Simulation summary

Compound; Space group; Case; Functional; Remark; E_CBM - E(+2/+1) [eV]; E(+1/0) - E_VBM [eV]; E_CBM - E(+1/0) [eV]; E(0/-2) - E_VBM [eV]; E_CBM - E(0/-2) [eV]
coesite (SiO2); #15; C-on-O substitution, 8f (0.23, 0.35, 0.67); r²SCAN with HSE06 band edges; further charges may be stable; 7.05; 2.30; 5.41; 5.04; 2.66